Simulation summary

| Compound | Theory | Remark | Result |
|---|---|---|---|
| V2MoO8(010) covered by K2Se3(010) | r2SCAN+rVV10 | - | work of separation W_sep 0.73 J/m²; minimum distance across the interface d_min 2.56 Å |
| As2S3(010) covered by PtSe2(0001) | r2SCAN+rVV10 | this method failed a lab check: work of separation | work of separation W_sep 0.26 J/m² |
| I-42d SiO2(001) on I4/mmm Sr4P2O(001) | r2SCAN+rVV10 | - | work of separation W_sep 3.04 J/m²; minimum distance across the interface d_min 2.18 Å; dipole-induced potential shift at the interface 2.24 eV |
| orthorhombic BaTiO3(100) covered by Ba3In2O6(001) | r2SCAN+rVV10 | - | work of separation W_sep 2.85 J/m²; minimum distance across the interface d_min 1.94 Å; dipole-induced potential shift at the interface -2.27 eV |
| cubic GeTe(110) covered by TiCoSb(110), coincidence cell 4 | r2SCAN+rVV10 | - | work of separation W_sep 1.66 J/m²; minimum distance across the interface d_min 2.38 Å; dipole-induced potential shift at the interface -0.569 eV |
| Pmmn Ag3Sn(021) on Cmce P(010) | r2SCAN+rVV10 | this method failed a lab check: work of separation | work of separation W_sep 0.66 J/m² |
| Tl(0001) on Re-ended ReB2(0001) (rhenium diboride structure) | r2SCAN+rVV10 | - | work of separation W_sep 2.17 J/m²; work of adhesion (capped at twice the metal surface energy) 0.94 J/m²; contact angle θ 0 degrees; vertical distance across the interface 2.52 Å |
| Pm-3m BaSnO3(100) on Pnma SrZrO3(010) | r2SCAN+rVV10 | - | work of separation W_sep 3.10 J/m²; minimum distance across the interface d_min 2.03 Å; dipole-induced potential shift at the interface 1.55 eV |
| Fm-3m Pt(100) on Pnma IrSi(011) | r2SCAN+rVV10 | - | work of separation W_sep 4.23 J/m²; minimum distance across the interface d_min 2.24 Å; work function difference (film minus the substrate) 0.94 eV |
| Ta(110) bonded to Ti-terminated Ti3AlC2(0001) | r2SCAN+rVV10 | - | work of separation W_sep 4.67 J/m²; work of adhesion (capped at twice the metal surface energy) 4.67 J/m²; contact angle θ 50.6 degrees; vertical distance across the interface 2.54 Å |
| P-4m2 AlGaAs2(112) [zincblende (110)] on I-42d CuInSe2(110), fit 2 | r2SCAN+rVV10 | - | work of separation W_sep 1.41 J/m²; minimum distance across the interface d_min 2.35 Å; dipole-induced potential shift at the interface -0.00509 eV |
| Pt(111) bonded to C54-type TiSi2(010) | r2SCAN+rVV10 | this method failed its lab check | work of separation W_sep 4.29 J/m²; contact angle θ 0 degrees |
| AlN(10-10) covered by cubic CsPbBr3(100) | r2SCAN+rVV10 | - | work of separation W_sep 1.16 J/m²; minimum distance across the interface d_min 2.33 Å; dipole-induced potential shift at the interface -0.219 eV |
| Pm-3m YAg(110) on Fd-3m ZnAl2S4(110) | r2SCAN+rVV10 | this method failed a lab check: work of separation | work of separation W_sep 1.66 J/m² |
| Fd-3m MgCu2(100) on Pmc21 InGaN2(010) [wurtzite (10-10)] | r2SCAN+rVV10 | this method failed a lab check: work of separation | work of separation W_sep 2.16 J/m² |
| R-3m As(0001) on R-3 YI3(0001) | r2SCAN+rVV10 | this method failed a lab check: work of separation | work of separation W_sep 0.20 J/m² |
| Pm-3m CoGa(110) on Pm-3m TiRu(100) | r2SCAN+rVV10 | - | work of separation W_sep 3.75 J/m²; minimum distance across the interface d_min 2.36 Å; work function difference (film minus the substrate) 0.91 eV |
| Im-3m W(110) on Cmcm Y3Ge4(001) | r2SCAN+rVV10 | - | work of separation W_sep 3.36 J/m²; minimum distance across the interface d_min 2.48 Å; work function difference (film minus the substrate) 0.518 eV |
| P-3m1 MgI2(01-11) on R-3m NaYS2(10-14), fit 2 | r2SCAN+rVV10 | - | work of separation W_sep 0.483 J/m²; minimum distance across the interface d_min 2.49 Å; dipole-induced potential shift at the interface 1.06 eV |
| AlInAs2(001) [zincblende (100)] covered by Ir(100) | r2SCAN+rVV10 | this method failed a lab check: work of separation | work of separation W_sep 2.77 J/m² |
| Na2Se(110) covered by ScVO4(101) | r2SCAN+rVV10 | - | work of separation W_sep 0.760 J/m²; minimum distance across the interface d_min 2.20 Å; dipole-induced potential shift at the interface -0.102 eV |
| rhombohedral GeTe(11-20) covered by K2SO4(010) | r2SCAN+rVV10 | - | work of separation W_sep 0.367 J/m²; minimum distance across the interface d_min 2.22 Å; dipole-induced potential shift at the interface -1.24 eV |
| I-42d CuAlS2(103) on P63/mmc Na3Sb(10-10) | r2SCAN+rVV10 | - | work of separation W_sep 0.85 J/m²; minimum distance across the interface d_min 2.66 Å; dipole-induced potential shift at the interface 2.37 eV |
| IrSi(101) covered by TiC(100) | r2SCAN+rVV10 | - | work of separation W_sep 2.69 J/m²; minimum distance across the interface d_min 1.93 Å; work function difference (film minus the substrate) -0.753 eV |
| CaCN2(01-12) covered by cubic ZnS(110), coincidence cell 2 | r2SCAN+rVV10 | - | work of separation W_sep 0.498 J/m²; minimum distance across the interface d_min 2.11 Å; dipole-induced potential shift at the interface 1.46 eV |
| InI(010) covered by CaSO4(010) | r2SCAN+rVV10 | - | work of separation W_sep 0.215 J/m²; minimum distance across the interface d_min 2.94 Å; dipole-induced potential shift at the interface -0.0549 eV |
| Ge2Sb2Te5(0001) covered by La2O2S(0001) | r2SCAN+rVV10 | - | work of separation W_sep 0.43 J/m²; minimum distance across the interface d_min 3.53 Å; dipole-induced potential shift at the interface -0.17 eV |
| Ir(111) bonded to baddeleyite-type ZrO2(111) | r2SCAN+rVV10 | this method failed a lab check: a work of adhesion's change between two substrates | work of separation W_sep 1.29 J/m²; work of adhesion (capped at twice the metal surface energy) 1.29 J/m²; contact angle θ 124 degrees |
| IrGe(101) covered by α-W(100), coincidence cell 4 | r2SCAN+rVV10 | - | work of separation W_sep 4.75 J/m²; minimum distance across the interface d_min 2.49 Å; work function difference (film minus the substrate) -0.608 eV |
| Immm Ti3B4(001) on Cmcm CaPtO3(011) | r2SCAN+rVV10 | this method failed a lab check: work of separation | work of separation W_sep 5.64 J/m² |
| cubic LaAlO3(110) covered by Tc(10-11) | r2SCAN+rVV10 | this method failed a lab check: work of separation | work of separation W_sep 1.89 J/m² |
| P-3m1 Ti2O(0001) on R-3m LaCuO2(01-12) | r2SCAN+rVV10 | this method failed a lab check: work of separation | work of separation W_sep 2.94 J/m² |